First-principles data

Compound, Symmetry, Case, Functional, Remark, Result
Hf2FeCu, Fm-3m, -, PET-OMat-S (machine-learned potential), -, lowest optical phonon at the zone centre (negative if imaginary) 113.1 cm⁻¹
Sc2SiO5, I41/amd, -, r2SCAN meta-GGA, -, bulk modulus 178 GPa
Zr₂MoPd, "P4/mmm, No. 123", -, r2SCAN meta-GGA, -, permittivity at 633 nm (ε1) 2.4; permittivity at 633 nm (ε2) 25
RuPtRhAl, "F4̄3m, No. 216", at the lattice parameters of RuPtNiAl, HSE06 hybrid DFT, -, calculated band gap 0.0 eV
NaUI6, C2, -, r²SCAN+U shifted to the HSE06 gap, -, calculated onset above band gap 0.10 eV; onset of direct absorption at 10 per μm 1.98 eV; direct absorption at 589 nm 13 per μm; efficiency of an ideal solar cell 0.5 μm thick by direct absorption 24.6 %
VRhZn, "P4/nmm, No. 129", under biaxial strain of -1% in the (001) plane, PET-OMAD-S (machine-learned potential), -, "energy relative to the unstrained cell 1.351 meV/atom; mean in-plane stress, positive in tension -1.626 GPa"
Cu8SeS5, F-43m, -, r2SCAN meta-GGA, -, unscreened plasma energy of free electrons 2.21 eV; lowest plasmon 1.77 eV; width of clear window above plasmon 0.25 eV; sunlight absorbed by an opaque piece 53 %; daylight through a 10 nm film 78 %; mean interband ε2 from 800 to 2500 nm 27
cubic Cu₃TaSe₄ (110)/pyrochlore-type La₂Zr₂O₇ (110) stack, -, -, r²SCAN+rVV10, -, shortest distance across 1.89 Å
ScMgIrZn, "F4̄3m, No. 216", -, r2SCAN meta-GGA, -, states at the Fermi level 0.52 per eV per atom
ordered Zn₀.₅Hg₀.₅S₀.₅Se₀.₅, "P3m1, No. 156", -, WC, -, calculated smallest direct gap 0.176 eV
Fe2ScF9, P-3m1, -, r²SCAN+U, -, Neel temperature 161 K; mean field temperature 335 K; Curie Weiss temperature -335 K; magnon bandwidth 35 meV; fastest magnon speed 12 km/s; slowest magnon speed 4.4 km/s
K₂NaYb₃S₆, "C2/m, No. 12", -, HSE12, "doubtful: a missing or small moment may come from starting with too little spin, or none", density of states within about 0.4 eV of the Fermi level 0.485 states/eV per atom
Ca₂Pt₄ZnSi₃, "P4̄m2, No. 115", -, r2SCAN meta-GGA, -, "electrons per atom (filled shells, Pt 5d) 9.1; band centre from the Fermi level (filled shells, Pt 5d) -4.13 eV; electrons per atom (filled shells, Zn 3d) 10; band centre from the Fermi level (filled shells, Zn 3d) -7.62 eV; electrons per atom (filled shells, Si 3p) 3.1; band centre from the Fermi level (filled shells, Si 3p) -4.01 eV"
ordered BaO₄I₀.₅Br₁.₅, "C2, No. 5", -, SOGGA, -, mean electronic relative permittivity 3.628; long-wavelength refractive index (mean over directions) 1.905
SiAs₄O₁₂, "Cmmm, No. 65", -, r2SCAN meta-GGA, -, bulk modulus 200 GPa
C₉H₇BrCuN₃O₂, "P1̄, No. 2", -, r²SCAN+rVV10, -, elastic constant (C44) 23.9 GPa; elastic constant (C55) 21.0 GPa; elastic constant (C66) 12.0 GPa; elastic constant (C14) 12.4 GPa; elastic constant (C15) -10.0 GPa; elastic constant (C16) -5.0 GPa
ordered ZnSn₀.₅Ge₀.₅N₂, "I4̄, No. 82", -, r²SCANh, -, "electronic permittivity 5.88; lowest optical vibration at Γ 160 cm⁻¹; highest vibration at Γ, with the longitudinal shift 778 cm⁻¹"
Ca₂P₂Se₆, "P2₁/c, No. 14", -, r2SCAN meta-GGA, -, field gradient Vzz (Ca) -1.13 ×10²¹ V/m²; field gradient's asymmetry (Ca) 0.78; quadrupole coupling size (Ca) 1.12 MHz; highest NQR line (Ca) 0.224 MHz; field gradient Vzz (P) 0.30 ×10²¹ V/m²; field gradient's asymmetry (P) 0.81
Ag2CdSiTeSe3, Cm, "F on Se's site, site 2a at 0.85 0 0.7", r²SCAN+rVV10 with HSE06 band edges, -, transition level above valence band (+1/0) 1.19 eV; transition level below conduction band (+1/0) 0.02 eV
ScMgIr₂, "P4/mmm, No. 123", -, r2SCAN meta-GGA, -, interband ε2 (0.5 eV) 23; interband ε2 (0.75 eV) 9.2; interband ε2 (1 eV) 8.8; interband ε2 (1.25 eV) 10; interband ε2 (1.5 eV) 20; interband ε2 (2 eV) 16
Na3CrCl6, P-31c, -, r2SCAN meta-GGA, -, volume 24 Å³ per atom
GdCuW₂O₈, "P1̄, No. 2", -, r2SCAN meta-GGA, -, mean Bader basin volume (Gd) 14.2 Å³; mean Bader basin volume (Cu) 12.9 Å³; mean Bader basin volume (W) 9.1 Å³; mean Bader basin volume (O) 13.2 Å³
InGeNbO₆, "P4₂nm, No. 102", at a temperature of 600 K, r2SCAN meta-GGA, -, median free path (heat carriers) 17 nm; median speed (heat carriers) 3.5 km/s; median lifetime (heat carriers) 4.2 ps
BaCaGe, "Pnma, No. 62", -, r2SCAN meta-GGA, -, rms displacement along one axis at 298 K (Ba) 0.128 Å; rms displacement along one axis at 298 K (Ca) 0.115 Å; rms displacement along one axis at 298 K (Ge) 0.111 Å